First-principles data

With r2SCAN-L, we obtain for L13 Pt3Cu a density of states N(E) averaged over approximately E_F ± 0.2 eV of 0.878 states/eV per atom and an average v_F of 4.759 10⁵ m/s.